Calculated properties

| Compound | Space group | Theory | Volume of the unit cell (3 atoms) [Å³] |
|---|---|---|---|
| trigonal barium disilicide | P3̄m1 | MACE-MPA-0 (machine-learned potential) | 77.07 |